{"formula": "BaZnGe", "sg": "P63/mmc", "xc": "r2SCAN meta-GGA", "heat of formation [eV atom⁻¹]": -0.60}